## pyrochlore Lu2Sn2O7
r²SCAN results
theoretical density: 8.47 g/cc
E_compound − E_competing phases: -27 meV per atom
cohesion energy: 5.94 eV/atom